When Ba5IrAg (space group C2/c) is calculated with DFT-r2SCAN, the density of states at the Fermi level is 0.62 per eV per atom. We ran DFT-r2SCAN on B2 MgEr and found that its density of states at the Fermi level is 1.15 per eV per atom. We ran r²SCAN+rVV10 on GaAuBa2Te5 (space group Cmc21) and found that its density of states at the Fermi level is 0.14 per eV per atom. We ran DFT-r2SCAN on In4Ni2Tb5 (space group Pbam) and found that its density of states at the Fermi level is 0.65 per eV per atom. We ran DFT-r2SCAN on Ga4Ni4Ba3 (space group I-43m) and found that its density of states at the Fermi level is 0.73 per eV per atom. When Sr2Rh2Ge (space group Fdd2) is calculated with DFT-r2SCAN, the density of states at the Fermi level is 0.42 per eV per atom. When cubic Laves phase Fe2Yb is calculated with DFT-r2SCAN, the density of states at the Fermi level is 1.00 per eV per atom. When InPtBiO6 (space group P42nm) is calculated with DFT-r2SCAN, the density of states at the Fermi level is 0.040 per eV per atom. When La2Ag3Au2 (space group C2/m) is calculated with DFT-r2SCAN, the density of states at the Fermi level is 0.57 per eV per atom. We ran r²SCAN+U on Fe3W(PO4)6 (space group R3) and found that its density of states at the Fermi level is 0.18 per eV per atom. We ran DFT-r2SCAN on AlZrMg14 (space group P-6m2) and found that its density of states at the Fermi level is 0.37 per eV per atom. We ran DFT-r2SCAN on CuNiScY (space group Amm2) and found that its density of states at the Fermi level is 0.63 per eV per atom. When Sr4Al3Sn (space group Pmm2) is calculated with DFT-r2SCAN, the density of states at the Fermi level is 0.59 per eV per atom. When Sn2CuHf (space group P4/nmm) is calculated with DFT-r2SCAN, the density of states at the Fermi level is 0.47 per eV per atom. When SnGa2InS6 (space group C2/c) is calculated with DFT-r2SCAN, the density of states at the Fermi level is 0.22 per eV per atom. We ran DFT-r2SCAN on TaW14Mo (space group Cmmm) and found that its density of states at the Fermi level is 0.35 per eV per atom. We ran DFT-r2SCAN on Pt3La2 (space group Immm) and found that its density of states at the Fermi level is 0.53 per eV per atom. We ran DFT-r2SCAN on InRhMg6 (space group R-3m) and found that its density of states at the Fermi level is 0.35 per eV per atom. We ran r²SCAN+rVV10 on RhPt3Te8 (space group R-3m) and found that its density of states at the Fermi level is 0.27 per eV per atom. When Co5Mn (space group P-62m) is calculated with DFT-r2SCAN, the density of states at the Fermi level is 0.71 per eV per atom. We ran DFT-r2SCAN on Al3AgCa (space group Cmcm) and found that its density of states at the Fermi level is 0.33 per eV per atom. When PtPd2Co2 (space group Immm) is calculated with DFT-r2SCAN, the density of states at the Fermi level is 0.67 per eV per atom. We ran DFT-r2SCAN on α-pentatantalum trisilicide and found that its density of states at the Fermi level is 0.33 per eV per atom. We ran DFT-r2SCAN on RhAl8 (space group I4/mmm) and found that its density of states at the Fermi level is 0.50 per eV per atom. When Ti3Ta2Mn3 (space group Immm) is calculated with DFT-r2SCAN, the density of states at the Fermi level is 1.05 per eV per atom. When MgTi5Mn4 (space group P4/mmm) is calculated with DFT-r2SCAN, the density of states at the Fermi level is 0.57 per eV per atom. When Mg2YSr (space group P4/mmm) is calculated with DFT-r2SCAN, the density of states at the Fermi level is 0.85 per eV per atom. We ran DFT-r2SCAN on AuSmGe (space group P63mc) and found that its density of states at the Fermi level is 0.21 per eV per atom. When GaRhCoV (space group F-43m) is calculated with DFT-r2SCAN, the density of states at the Fermi level is 0.13 per eV per atom. We ran DFT-r2SCAN on Pd3MgB (space group Cm) and found that its density of states at the Fermi level is 0.21 per eV per atom. When Cu13Ba (space group Fm-3c) is calculated with DFT-r2SCAN, the density of states at the Fermi level is 0.33 per eV per atom. We ran DFT-r2SCAN on Ag2Mg5La (space group Immm) and found that its density of states at the Fermi level is 0.56 per eV per atom.